{"compound": "WNi3Rh4", "space_group": "#51", "method": "r2SCAN meta-GGA", "net moment per formula unit [μB]": 2.6}
{"compound": "Na3Mo3Sb2As", "space_group": "P21/m", "method": "HSEsol", "net moment m per formula unit [Bohr magnetons]": 0.00}
{"compound": "La2NiPd4Sb3", "space_group": "#115", "method": "r2SCAN meta-GGA", "total magnetic moment [μB per formula unit]": 0.00}
{"compound": "YCo3NiSn", "space_group": "P2/m", "method": "r2SCAN meta-GGA", "remark": "another spin order may be lower", "net moment per formula unit [μB]": 5.46}
{"compound": "Li3CeSe3", "space_group": "#148", "method": "r2SCAN meta-GGA", "total magnetic moment [μB per formula unit]": 0.00}
{"compound": "Ti4ZnBi2", "space_group": "I4/mcm", "method": "r2SCAN meta-GGA", "net moment [μB/formula unit]": 5.0}
{"compound": "zircon-type ScPO4", "space_group": "I41/amd", "method": "GGA-PBE", "total magnetic moment per formula unit [μB]": 0.00}
{"compound": "Ti2Mo5Co", "space_group": "Pmmm", "method": "GGA-PBEsol", "remark": "another spin order may be lower", "net moment m per formula unit [Bohr magnetons]": 0.80}
{"compound": "PtMo7Se16", "space_group": "#1", "method": "r²SCAN+rVV10", "total magnetic moment [μB/formula unit]": 0.00}
{"compound": "Ti2FeCoSi", "space_group": "#44", "method": "r2SCAN meta-GGA", "total magnetic moment [μB/formula unit]": 1.37}
{"compound": "KPbBiF6", "space_group": "Cmcm", "method": "r²SCANh", "total spin moment [μB per formula unit]": 0.00}
{"compound": "PdPtFeTe6", "space_group": "P312", "method": "HSEsol", "magnetic moment [μB per formula unit]": 0.06}
{"compound": "FrRuCl4F2", "space_group": "#2", "method": "DFT-LDA", "remark": "not the ground state", "magnetic moment [μB/formula unit]": 3.00}
{"compound": "UNi2Si2", "space_group": "#129", "method": "PBEsol+SOC", "remark": "other calculations of this phase find no net moment", "total magnetic moment per formula unit [μB]": 1.17}
{"compound": "NaBa4Lu3H6O6", "space_group": "#14", "method": "r2SCAN meta-GGA", "magnetic moment [μB/formula unit]": 0.00}
{"compound": "PrScAgZn", "space_group": "P4mm", "method": "r2SCAN meta-GGA", "remark": "another spin order may be lower", "magnetic moment per formula unit [μB]": 2.58}
{"compound": "ZnInPS", "space_group": "#160", "method": "r2SCAN meta-GGA", "total spin moment per formula unit [μB]": 0.00}
{"compound": "LaCuO2", "space_group": "#205", "method": "GGA-PBE", "magnetic moment [μB/formula unit]": 0.00}
{"compound": "Nb3Mo(PO4)6", "space_group": "#146", "method": "r²SCAN+U", "total spin moment [μB per formula unit]": 3.00}
{"compound": "CsCu6Ge2", "space_group": "P4/mmm", "method": "r2SCAN meta-GGA", "total spin moment [μB/formula unit]": 0.00}
{"compound": "Ti3MnN", "space_group": "#221", "method": "r2SCAN meta-GGA", "total magnetic moment [μB/formula unit]": 2.51}
{"compound": "CaFe2Al3", "space_group": "#123", "method": "r²SCAN+SOC", "remark": "another spin order may be lower", "net magnetic moment [μB per formula unit]": 4.53}
{"compound": "AsTeSe", "space_group": "C2/m", "method": "rev-vdW-DF2", "magnetic moment [μB/formula unit]": 0.00}
{"compound": "Ni7Pd2", "space_group": "P-31m", "method": "DFT-LDA", "remark": "another spin order may be lower", "magnetic moment per formula unit [μB]": 5.11}